Q: What does Boltzmann equation in r2SCAN+U give for MnVO4 [C2/c] (temperature: 300) (remark: without scattering by spins)?
A: The average lattice thermal conductivity at 300 K (r2SCAN+U) is 8.17 W/m-K, the lattice thermal conductivity along the least conductive direction at 300 K (BTE, r2SCAN+U) is 4.49 W/m-K and the κ_lat anisotropy ratio (max/min) at 300 K from BTE calculations using r2SCAN with a Hubbard U correction is 2.53.